Simulation summary

When monoclinic NaLi5Br6 in #12 is calculated with r²SCAN shifted to the HSE06 gap, the onset of direct absorption at 1 per μm is 6.01 eV, the computed onset above band gap is 0.02 eV, the onset of direct absorption at 10 per μm is 6.69 eV, the direct absorption at 589 nm is 0.00 per μm and the efficiency of an ideal solar cell 0.5 μm thick by direct absorption is 0.0 %.
We ran r²SCAN+U+rVV10 shifted to the HSE06 gap on rhombohedral K3AgMnCl6 in #167 and found that its onset of direct absorption at 1 per μm is 5.60 eV, its computed onset above band gap is 0.74 eV, its onset of direct absorption at 10 per μm is 6.46 eV, its direct absorption at 589 nm is 0.00 per μm and its efficiency of an ideal solar cell 0.5 μm thick by direct absorption is 0.0 %.
We ran r²SCAN+rVV10 shifted to the HSE06 gap on monoclinic C3H3AgN2O3S in #14 and found that its onset of direct absorption at 1 per μm is 5.28 eV, its computed onset above band gap is 0.34 eV, its direct absorption at 589 nm is 0.00 per μm and its efficiency of an ideal solar cell 0.5 μm thick by direct absorption is 0.0 %.
We ran r²SCAN shifted to the HSE06 gap on orthorhombic LiYb2F7 in #35 and found that its onset of direct absorption at 1 per μm is 6.67 eV, its computed onset above band gap is 0.11 eV, its onset of direct absorption at 10 per μm is 6.67 eV, its direct absorption at 589 nm is 0.00 per μm and its efficiency of an ideal solar cell 0.5 μm thick by direct absorption is 0.0 %.